Calculated properties

Within PET-OMat-S (machine-learned potential), PtNiCu2 (P4/mmm) is found to have a formation energy from the elements of -0.07 eV atom⁻¹.
PaI4F (I4/m) was studied in r2SCAN+rVV10, where its formation energy from the elements equals -1.62 eV atom⁻¹.